First-principles data

crystal; space group; functional; remark; result
Co₂Sc₂Cs₂O₇; C2/m; PBE+U; -; unit-cell volume (Z = 2) 586.6 Å³
AlZnLa; C2/m; PBEsol; -; "unit-cell volume 269.1 Å³; number of formula units Z 4"
K3LiMo2O8; P-3m1; r2SCAN; -; "unit-cell volume 222.5 Å³; number of formula units Z 1; volume per atom 15.89 Å³"
In4NP2Sb; P3m1; LDA; -; unit-cell volume (8 atoms) 192.7 Å³
KCuC2; P4/mmm; HSE06; -; "unit-cell volume (4 atoms) 92.55 Å³; volume per atom 23.14 Å³"
Sn₅C₄Ge; I4̄; r2SCAN; -; unit-cell volume (20 atoms) 362.6 Å³
AgW₂Ta₂; I4/mmm; MACE-MPA-0 (machine-learned potential); doubtful: it relaxed to a cell whose proportions differ from the given one's by over 8%; unit-cell volume (Z = 2) 177.2 Å³
Nd3Co2B2N3; I4/mmm; r2SCAN; -; "unit-cell volume 263.2 Å³; number of atoms in the cell 20; volume per atom 13.16 Å³"